DFT results

Calculations on Pd2PtBi6 (space group P-31m, trigonal) with r2SCAN+rVV10 yield a total DOS at the Fermi energy calculated with SOC of 0.47 per eV per atom.
Calculations on a (112) slab of PuMnAl2 (space group Cmcm, orthorhombic) with r2SCAN yield a meta-GGA (r2SCAN) adsorption energy for *F of -1.942 eV.